Simulation summary

| formula | space group | functional | remark | result | measured |
|---|---|---|---|---|---|
| Sn₀.₈Hf₀.₂O₂ glass | - | r2SCAN+rVV10 | a learned potential made the glass | S_vib at T = 300 K 2.37 k_B per atom; zero point energy E_ZP 68.8 meV per atom | - |
| anhydrous beryllium sulfate (BeSO₄) | R-3 | r2SCAN+rVV10, harmonic, at constant volume | - | isochoric heat capacity at 298 K from r2SCAN harmonic lattice dynamics 84.0 J/(mol K) | BeSO4 (α, tetragonal, I-4): heat capacity = 85.8 J/(mol K) |